First-principles data

Ti<sub>2</sub>AuCu(110) (space group No. 99), t<sub>film</sub> = 4.5 Å | DFT (PBEsol) | work function 4.35 eV
LiZnP (lithium zinc phosphide) (space group No. 216), under uniaxial strain of -2.25% in the [111] direction | DFT (PBEsol) | lowest optical phonon at the zone centre (negative if imaginary) 236.3 cm⁻¹ | mean lattice thermal conductivity at 300 K 10.29 W/(m K) | lattice thermal conductivity across the c axis at 300 K 9.904 W/(m K) | lattice thermal conductivity along the c axis at 300 K 11.05 W/(m K) | mean lattice thermal conductivity at 300 K with a single isotope of each element 10.52 W/(m K)
InGaSeTe (space group Cm), sheet, 2 layers | PET-MAD-S 1.6+D3(BJ) (machine-learned potential) | cleavage energy 0.29 J/m2
Ba2InBr5 (space group I4/mcm) | r2SCAN+rVV10 | energy of formation -2.03 eV/atom
Li<sub>2</sub>BiInS<sub>4</sub> (space group No. 15) | r2SCAN meta-GGA | computed band gap 1.63 eV
wurtzite AlAs (space group P63mc) | r2SCANh | computed smallest direct gap 2.765 eV; vs measured: AlAs (F-43m): smallest direct gap = 3.0 eV (298 K)
Pb<sub>4</sub>C<sub>3</sub>Ge (space group No. 115), external pressure of 4 GPa | r2SCAN meta-GGA | computed band gap 0.00 eV
CuNiMnO<sub>4</sub> (space group No. 74) | r2SCAN+U | net moment 0.57 μB/atom
ordered Ga<sub>0.5</sub>Al<sub>0.5</sub>N (space group No. 123), under uniaxial strain of -3% in the [001] direction | HSE06@PBE | computed smallest direct gap 3.239 eV
Y<sub>3</sub>AlN<sub>4</sub>(11-20) (space group No. 166), t<sub>film</sub> = 5.0 Å | r2SCAN meta-GGA | computed smallest direct gap 0.486 eV
NiTeO4 (space group P21/c) | r2SCAN linear response, mean field | mean-field Néel temperature by linear response 118 K
ScLiS<sub>2</sub> (space group No. 156) | DFT (PBEsol) | volume 19.0 Å³/atom